ordered Ga₀.₅Al₀.₅P₀.₅As₀.₅ in Pmm2, #25; PET-OMAD-S (machine-learned potential); unit cell volume: 86.05 Å³; number of atoms in the cell: 4
BaV₃NS₄ in Pmmn, #59; HSE06; unit cell volume: 340.7 Å³; number of formula units Z: 2
CdReCO6 in P-1; r²SCAN; unit cell volume (Z = 2): 292.0 Å³; volume per atom: 16.22 Å³
ZnGaNO in Pca2₁, #29; r2SCAN+rVV10; unit cell volume: 184.3 Å³; number of atoms in the cell: 16
NbAu in P4/mmm; LDA; unit cell volume (2 atoms): 33.13 Å³; volume per atom: 16.57 Å³
IrGa in P21/c; HSE06; unit cell volume (8 atoms): 113.1 Å³
La₂CF in R3̄m, #166; optB88-vdW; unit cell volume (hexagonal axes): 239.0 Å³; number of formula units Z: 3
Zr₂CoNiSb₂ in P4̄m2, #115; MACE-MPA-0 (machine-learned potential); unit cell volume (Z = 1): 112.5 Å³
Mg₂HgTe₃ in P3m1, #156; r2SCAN+rVV10; unit cell volume (Z = 1): 203.1 Å³; volume per atom: 33.85 Å³
copper metaborate in I4̄2d, #122; r2SCAN+U+rVV10; unit cell volume (Z = 12): 738.4 Å³
Cs₂SrF₄ in Pbam, #55; r2SCAN+rVV10; unit cell volume (14 atoms): 324.8 Å³
Hf₂TiAg in P4/mmm, #123; LDA; unit cell volume (Z = 1): 72.63 Å³
stannite-type copper zinc tin sulfide; PET-OMAD-S (machine-learned potential); unit cell volume: 310.3 Å³; number of atoms in the cell: 16
rock-salt mercuric telluride; WC; unit cell volume: 217.9 Å³; number of atoms in the cell: 8; volume per atom: 27.24 Å³
NaSrBiF₆ in P3, #143; r²SCAN; unit cell volume (9 atoms): 123.3 Å³; volume per atom: 13.70 Å³
Cr₂MnFe in F4̄3m, #216; r²SCAN; unit cell volume: 201.1 Å³; number of formula units Z: 4; volume per atom: 12.57 Å³
praseodymium stannate pyrochlore; r²SCAN; unit cell volume: 1215 Å³; number of atoms in the cell: 88; volume per atom: 13.81 Å³
Li₂ZnSn in F4̄3m, #216; SevenNet-0 (machine-learned potential); unit cell volume (16 atoms): 278.0 Å³
rubidium tetraiodozincate in P2₁/m, #11; r2SCAN+rVV10; unit cell volume (14 atoms): 596.1 Å³; volume per atom: 42.58 Å³
TmPt₃ in Pm3̄m, #221; r²SCAN; unit cell volume: 66.72 Å³; number of atoms in the cell: 4; volume per atom: 16.68 Å³
AgAu5Sn in C2/c; r²SCAN; unit cell volume: 528.9 Å³; number of formula units Z: 4
VSnS4 in Pmn21; r2SCAN+D3(BJ); unit cell volume: 248.4 Å³; number of atoms in the cell: 12; volume per atom: 20.70 Å³
potassium ditungstate in P2₁/c, #14; HSE06; unit cell volume: 326.4 Å³; number of atoms in the cell: 22
Au₃Ge in Pm3̄m, #221; vdW-DF3-opt2; unit cell volume (Z = 1): 71.54 Å³